DFT results

## LaPt3Al2 (P6/mmm, #191)
HSE12s results
DOS within ~0.2 eV of EF: 0.304 states/eV per atom

## FeIr2Ge (Fm-3m)
EV93 results
DOS within ~0.2 eV of EF: 1.274 states/eV per atom
⟨vF⟩: 2.112 10⁵ m/s
spin polarisation near the Fermi level: -61.81 %
max. atomic spin moment ms: 2.990 μB

## TiV2 (I4/mmm, #139)
WC results
DOS within ~0.2 eV of EF: 1.518 states/eV per atom
⟨vF⟩: 2.704 10⁵ m/s

## MgSc4Ag (P4/mmm, #123), (101) face, 12.6 Å film
HSE12 results
DOS within ~0.2 eV of EF: 0.792 states/eV per atom

## TiCo2Si6 (P-3m1)
LAK results
DOS within ~0.2 eV of EF: 0.333 states/eV per atom

## MgRh5 (P-62m, #189), +2% biaxial strain in the (0001) plane, other dimensions held
HSE03 results
DOS within ~0.2 eV of EF: 0.831 states/eV per atom
energy difference ΔE with respect to the unstrained lattice: 16.30 meV/atom
⟨σ∥⟩ (tension positive): 8.799 GPa

## AuAsTe, film, in (010) orientation,, about 8 Å thick (on the ordered crystal's own axes), with Sb for the outermost As
DFT-LDA results
DOS within ~0.2 eV of EF: 0.370 states/eV per atom

## Co4Cu (R-3m, #166)
r2SCAN meta-GGA results
DOS within ~0.2 eV of EF: 0.667 states/eV per atom
spin polarisation near the Fermi level: -61.10 %
arithmetic mean of the Voigt and Reuss shear moduli: 94.36 GPa
E_VRH: 244.8 GPa
c11: 378.4 GPa
c12: 142.3 GPa

## LaY4Cu (P4/mmm, #123), on the lattice of LaY4Ag
DFT-LDA results
DOS within ~0.2 eV of EF: 1.553 states/eV per atom

## Rh3PtAl4 (Pmmm, #47)
r2SCAN-L results
DOS within ~0.2 eV of EF: 0.268 states/eV per atom

## WFe2Ni (I-4m2, #119), (100) face, 5.4 Å film
optB86b-vdW results
DOS within ~0.2 eV of EF: 1.224 states/eV per atom
spin polarisation near the Fermi level: -24.00 %
max. atomic spin moment ms: 2.643 μB

## HfW (Fd-3m, #227)
r2SCAN+SOC results
DOS within ~0.2 eV of EF: 1.004 states/eV per atom
⟨vF⟩: 5.458 10⁵ m/s

## Ti5Co4Ag (P4/mmm, #123)
MS0 results
DOS within ~0.2 eV of EF: 0.568 states/eV per atom
spin polarisation near the Fermi level: 52.97 %
max. atomic spin moment ms: 1.296 μB

## YCu3Ge (P4mm, #99)
DFT (PBEsol) results
DOS within ~0.2 eV of EF: 0.487 states/eV per atom
arithmetic mean of the Voigt and Reuss shear moduli: 48.62 GPa
E_VRH: 127.8 GPa
c11: 184.5 GPa
c12: 51.31 GPa
c13: 97.51 GPa

## TaMo2S2Se4 (P3m1, #156)
DFT-LDA results
DOS within ~0.2 eV of EF: 0.305 states/eV per atom

## Pt4Pd (R-3m, #166)
WC results
DOS within ~0.2 eV of EF: 1.846 states/eV per atom